Calculated properties

HfRb2O3 (space group Cmcm, no. 63) by r2SCAN meta-GGA => net magnetic moment 0.00 μB/atom
HfP2S2 (space group P-3m1, no. 164) by r2SCAN+rVV10 => net magnetic moment 0.00 μB/atom